Calculated properties

At the DFT-r2SCAN level, Sr₂OF₂ (P3m1) shows a maximum thickness-extensional electromechanical coupling k_t² of 4.2 %, a maximum longitudinal piezoelectric coefficient d_33 of 33.8 pC/N, an e_33,max of 0.50 C/m², a highest longitudinal piezoelectric g constant of 253.5 mV m/N, a hydrostatic piezoelectric coefficient d_h of 9.9 pC/N and a maximum shear-mode piezoelectric charge coefficient of 43.0 pC/N.